Simulation summary

Within r²SCAN+rVV10, SbP2 in C2/m is found to have an E_f of 0.1 eV atom⁻¹.
Within r²SCAN+U, copper metavanadate in P-1 is found to have an E_f of -2.0 eV atom⁻¹.
Within r2SCAN meta-GGA, Sr2Rh4GeAs3 in P-4m2 is found to have an E_f of -0.8 eV atom⁻¹.
Pb2SiAs in R-3m was studied in optB86b-vdW, where its E_f equals 0.0 eV atom⁻¹.
Within r2SCAN meta-GGA, CaZn4Al2 in I4/mmm is found to have an E_f of -0.2 eV atom⁻¹.
Within r²SCAN+rVV10, MgBe2Te3 in Imm2 is found to have an E_f of -0.6 eV atom⁻¹.
Within r2SCAN meta-GGA, SrCa3Zn in P21/m is found to have an E_f of -0.1 eV atom⁻¹.
Within r²SCAN+rVV10, BaCaZnAs2 in Cmc21 is found to have an E_f of -1.2 eV atom⁻¹.
TaHfW2 in Fm-3m was studied in r2SCAN meta-GGA, where its E_f equals 0.1 eV atom⁻¹.